According to r²SCAN + spin-orbit coupling, Sc3IrC4 [No. 71] (remark: The undoped crystal's own electrons and holes change the coefficient by 10 μV/K or more up to 10²¹ per cm³ at 300 K, up to 10²¹ at 600 K and up to 10²¹ at 900 K, and the second set's often at heavier doping and lower temperature too. Those values hang on the overlap, and on giving electrons and holes the same relaxation time. r2SCAN can close a real gap) has a undoped conductivity over relaxation time (a, 300 K) of 300 ×10¹⁸ per Ω m s, a undoped conductivity over relaxation time (a, 600 K) of 300 ×10¹⁸ per Ω m s, a undoped conductivity over relaxation time (a, 900 K) of 300 ×10¹⁸ per Ω m s, a undoped conductivity over relaxation time (b, 300 K) of 390 ×10¹⁸ per Ω m s, a undoped conductivity over relaxation time (b, 600 K) of 380 ×10¹⁸ per Ω m s and a undoped conductivity over relaxation time (b, 900 K) of 380 ×10¹⁸ per Ω m s.

According to HSE06 + spin-orbit coupling, BaSb3 [C2/m] has a undoped conductivity over relaxation time (300 K) of 43 ×10¹⁸ per Ω m s, a undoped conductivity over relaxation time (600 K) of 44 ×10¹⁸ per Ω m s and a undoped conductivity over relaxation time (900 K) of 47 ×10¹⁸ per Ω m s.

At the r²SCAN + spin-orbit coupling level, Th2AlH4 [No. 140] (remark: The undoped crystal's own electrons and holes change the coefficient by 10 μV/K or more up to 10²¹ per cm³ at 300 K, up to 10²¹ at 600 K and up to 10²¹ at 900 K, and the second set's often at heavier doping and lower temperature too. Those values hang on the overlap, and on giving electrons and holes the same relaxation time. r2SCAN can close a real gap. HSE06 gives these bands no gap) shows a undoped conductivity over relaxation time (300 K) of 210 ×10¹⁸ per Ω m s, a undoped conductivity over relaxation time (600 K) of 210 ×10¹⁸ per Ω m s and a undoped conductivity over relaxation time (900 K) of 210 ×10¹⁸ per Ω m s.

According to r²SCAN + spin-orbit coupling, Rh(SO4)F [No. 2] (remark: The undoped crystal's own electrons and holes change the coefficient by 10 μV/K or more up to 10¹⁸ per cm³ at 900 K, and the second set's often at heavier doping and lower temperature too. Those values hang on the gap, and on giving electrons and holes the same relaxation time. r2SCAN usually makes a gap too narrow. HSE06 gives these bands a gap of 3.23 eV) has a undoped conductivity over relaxation time (best conducting, 900 K) of 0.0023 ×10¹⁸ per Ω m s, a undoped conductivity over relaxation time (second, 900 K) of 0.00048 ×10¹⁸ per Ω m s and a undoped conductivity over relaxation time (third, 900 K) of 0.00020 ×10¹⁸ per Ω m s.

According to r²SCAN + spin-orbit coupling, MgZn2As2 [No. 164] (remark: The undoped crystal's own electrons and holes change the coefficient by 10 μV/K or more up to 10¹⁹ per cm³ at 600 K and up to 10²⁰ at 900 K, and the second set's often at heavier doping and lower temperature too. Those values, of which some even have their sign reversed, hang on the gap, and on giving electrons and holes the same relaxation time. r2SCAN usually makes a gap too narrow. HSE06 gives these bands a gap of 0.58 eV) has a undoped conductivity over relaxation time (300 K) of 0.0012 ×10¹⁸ per Ω m s, a undoped conductivity over relaxation time (600 K) of 0.17 ×10¹⁸ per Ω m s and a undoped conductivity over relaxation time (900 K) of 1.2 ×10¹⁸ per Ω m s.

At the r²SCAN + spin-orbit coupling level, Ba2ZnSbN [No. 11] (remark: The undoped crystal's own electrons and holes change the coefficient by 10 μV/K or more up to 10¹⁸ per cm³ at 600 K and up to 10¹⁹ at 900 K, and the second set's often at heavier doping and lower temperature too. Those values hang on the gap, and on giving electrons and holes the same relaxation time. r2SCAN usually makes a gap too narrow. HSE06 gives these bands a gap of 0.96 eV) shows a undoped conductivity over relaxation time (300 K) of 3e-05 ×10¹⁸ per Ω m s, a undoped conductivity over relaxation time (600 K) of 0.032 ×10¹⁸ per Ω m s and a undoped conductivity over relaxation time (900 K) of 0.40 ×10¹⁸ per Ω m s.

At the r²SCAN + spin-orbit coupling level, Sr8CaP6 [No. 148] (remark: The undoped crystal's own electrons and holes change the coefficient by 10 μV/K or more up to 10¹⁸ per cm³ at 900 K, and the second set's often at heavier doping and lower temperature too. Those values hang on the gap, and on giving electrons and holes the same relaxation time. r2SCAN usually makes a gap too narrow. HSE06 gives these bands a gap of 1.23 eV) shows a undoped conductivity over relaxation time (a, 600 K) of 0.00050 ×10¹⁸ per Ω m s, a undoped conductivity over relaxation time (a, 900 K) of 0.018 ×10¹⁸ per Ω m s, a undoped conductivity over relaxation time (c, 600 K) of 0.0012 ×10¹⁸ per Ω m s and a undoped conductivity over relaxation time (c, 900 K) of 0.038 ×10¹⁸ per Ω m s.

According to r²SCAN + spin-orbit coupling, Zn4(P2S6)3 [No. 12] has a undoped conductivity over relaxation time (best conducting, 900 K) of 5.8e-05 ×10¹⁸ per Ω m s, a undoped conductivity over relaxation time (second, 900 K) of 2.4e-05 ×10¹⁸ per Ω m s and a undoped conductivity over relaxation time (third, 900 K) of 7.7e-06 ×10¹⁸ per Ω m s.

At the r²SCAN + spin-orbit coupling level, SnTeSe4 [No. 12] (remark: The undoped crystal's own electrons and holes change the coefficient by 10 μV/K or more up to 10¹⁸ per cm³ at 300 K, up to 10¹⁹ at 600 K and up to 10²⁰ at 900 K, and the second set's often at heavier doping and lower temperature too. Those values, of which some even have their sign reversed, hang on the gap, and on giving electrons and holes the same relaxation time. r2SCAN usually makes a gap too narrow. HSE06 gives these bands a gap of 0.47 eV) shows a undoped conductivity over relaxation time (best conducting, 300 K) of 0.038 ×10¹⁸ per Ω m s, a undoped conductivity over relaxation time (best conducting, 600 K) of 0.98 ×10¹⁸ per Ω m s, a undoped conductivity over relaxation time (best conducting, 900 K) of 3.9 ×10¹⁸ per Ω m s, a undoped conductivity over relaxation time (second, 300 K) of 0.036 ×10¹⁸ per Ω m s, a undoped conductivity over relaxation time (second, 600 K) of 0.89 ×10¹⁸ per Ω m s and a undoped conductivity over relaxation time (second, 900 K) of 3.6 ×10¹⁸ per Ω m s.

According to r²SCAN + spin-orbit coupling, AgCuZnSnTe4 [No. 82] (remark: The undoped crystal's own electrons and holes change the coefficient by 10 μV/K or more up to 10²⁰ per cm³ at 300 K, up to 10²⁰ at 600 K and up to 10²⁰ at 900 K, and the second set's often at heavier doping and lower temperature too. Those values, of which some even have their sign reversed, hang on the overlap, and on giving electrons and holes the same relaxation time. r2SCAN can close a real gap. HSE06 gives these bands a gap of 0.24 eV) has a undoped conductivity over relaxation time (300 K) of 5.3 ×10¹⁸ per Ω m s, a undoped conductivity over relaxation time (600 K) of 7.5 ×10¹⁸ per Ω m s and a undoped conductivity over relaxation time (900 K) of 11 ×10¹⁸ per Ω m s.

According to r²SCAN + spin-orbit coupling, Tl4GeS4 [No. 9] has a undoped conductivity over relaxation time (900 K) of 0.00018 ×10¹⁸ per Ω m s.

According to HSE06 + spin-orbit coupling, Rb2PtTe2 [No. 71] has a undoped conductivity over relaxation time (900 K) of 0.0011 ×10¹⁸ per Ω m s.